DFT results

crystal & symmetry & case & functional & density of electronic states g(E) within roughly 0.2 eV on either side of the Fermi level [states/eV per atom] & energy relative to the unstrained structure [meV/atom] & mean biaxial stress (tension positive) [GPa] \\
\hline
Hf3Ru4Zn & R-3m & +3% biaxial strain in the (0001) plane & GGA-PBEsol & 0.465 & 29.82 & 9.873 \\